Simulation summary

r²SCAN+U+rVV10 gives MoAs2O7 in P2_1/c a shear modulus of elasticity of 18.7 GPa, a Young's modulus of elasticity of 46.5 GPa, a Poisson's ratio (μ) of 0.25, a mass per unit volume of 4.27 g/cm^3, a bulk modulus of elasticity of 29.3 GPa and a universal elastic anisotropy (A_U) of 2.4.

r²SCAN gives Mn3MoN4 in Pmn2_1 a shear modulus of elasticity of 44 GPa and a Young's modulus of elasticity of 118 GPa.

r²SCAN predicts that V6CoIr in Pm-3 has a shear modulus of elasticity of 123 GPa, a Young's modulus of elasticity of 313 GPa, a Poisson's ratio (μ) of 0.28, a mass per unit volume of 8.93 g/cm^3, a bulk modulus of elasticity of 233 GPa and a universal elastic anisotropy (A_U) of 0.27.

r²SCAN gives Sc6BiSb2Se3 in C2/m a shear modulus of elasticity of 46.2 GPa, a Young's modulus of elasticity of 115 GPa, a Poisson's ratio (μ) of 0.25, a mass per unit volume of 5.75 g/cm^3, a bulk modulus of elasticity of 75.2 GPa and a universal elastic anisotropy (A_U) of 0.73.

r²SCAN predicts that Sr3Pd4Zn4 in Immm has a shear modulus of elasticity of 21.6 GPa, a Young's modulus of elasticity of 58.3 GPa, a Poisson's ratio (μ) of 0.35, a mass per unit volume of 6.48 g/cm^3, a bulk modulus of elasticity of 61.5 GPa and a universal elastic anisotropy (A_U) of 0.34.

r²SCAN predicts that UNiAl in P-62m has a shear modulus of elasticity of 52.1 GPa, a Young's modulus of elasticity of 135 GPa, a Poisson's ratio (μ) of 0.30, a mass per unit volume of 10.2 g/cm^3, a bulk modulus of elasticity of 110 GPa and a universal elastic anisotropy (A_U) of 0.23.

r²SCAN predicts that K2SnSi3O9 in R3 has a shear modulus of elasticity of 43.6 GPa, a Young's modulus of elasticity of 101 GPa, a Poisson's ratio (μ) of 0.16, a mass per unit volume of 3.19 g/cm^3, a bulk modulus of elasticity of 49.1 GPa and a universal elastic anisotropy (A_U) of 0.14.

r²SCAN+rVV10 predicts that AgCuSe2 in P21/c has a shear modulus of elasticity of 17 GPa and a Young's modulus of elasticity of 47 GPa.